orthorhombic Ag2Zn3SiAs4 [#51] by r2SCAN+rVV10 → heat of formation -0.1 eV/atom
tetragonal TiVPt14 intermetallic [#123] by r²SCAN → heat of formation -0.4 eV/atom
monoclinic Au8Zn2Mg intermetallic [#12] by GGA-PBEsol → heat of formation -0.3 eV/atom
hexagonal titanium aluminum carbide 312 [#194] by SCAN → heat of formation -0.9 eV/atom
tetragonal BaSr2In2 intermetallic [#127] by r²SCAN → heat of formation -0.4 eV/atom
trigonal zinc tantalate [#150] by r2SCANh → heat of formation -2.8 eV/atom
Hf3Mn2In [P4/mmm] by r²SCAN → heat of formation -0.1 eV/atom
trigonal CaAcPuO6 (calcium actinium plutonium oxide) [#163] by r²SCAN → heat of formation -3.0 eV/atom
orthorhombic ScAl2GaN4 (scandium aluminum gallium nitride) [#65] by SevenNet-l3i5 (machine-learned potential) → heat of formation -1.0 eV/atom
Rb2Te5 [C2/m] by r2SCAN+rVV10 → heat of formation -0.6 eV/atom
tetragonal Y2InGa2As5 (yttrium indium gallium arsenide) [#107] by GGA-PBEsol → heat of formation -0.6 eV/atom
trigonal Lu2C (lutetium carbide) [#164] by r2SCAN-L → heat of formation -0.5 eV/atom